We ran PET-OMat-S (machine-learned potential) on CuMn2Zr3 (space group Cmmm, No. 65) and found that its unit cell volume (Z = 2) is 199.3 Å³ and its volume per atom is 16.61 Å³. When Ni2In-type Mn2Sn (space group P63/mmc) is calculated with PET-OMat-S (machine-learned potential), the unit cell volume is 96.23 Å³ and the number of atoms in the cell is 6. We ran r²SCAN on rock-salt BaS (space group Fm-3m) and found that its unit cell volume (Z = 4) is 265.3 Å³. We ran MACE-MPA-0 (machine-learned potential) on Cs2TlInBr4 (space group P2/m) and found that its unit cell volume is 350.0 Å³ and its number of formula units Z is 1.